DFT results

With rVV10, we obtain for AlB₂As₃ (Amm2) a cell volume V (24 atoms) of 516.4 Å³.
Calculations on C15 ZrMo₂ with DFT-r2SCAN yield a cell volume V of 437.5 Å³ and a number of formula units Z of 8.
With optB88-vdW, we obtain for Nb₂TaVGe₂ (Immm) a cell volume V of 199.4 Å³ and a number of atoms in the cell of 12.
With DFT-HSE06, we obtain for BaY₂O₄ (Pnma) a cell volume V (Z = 4) of 433.4 Å³.
Calculations on Si₃As₄ (P6₃/m) with DFT-PBEsol yield a cell volume V (14 atoms) of 342.6 Å³.
Calculations on GaSbO₄ (P2₁/c) with r2SCAN+rVV10 yield a cell volume V of 128.8 Å³ and a number of atoms in the cell of 12.
With r2SCAN0, we obtain for MnHf7O16 (P1) a cell volume V of 268.3 Å³ and a number of formula units Z of 1.
With MACE-MPA-0 (machine-learned potential), we obtain for BaSrZr₂O₆ (R3m) a cell volume V (hexagonal axes) of 454.1 Å³ and a number of formula units Z of 3.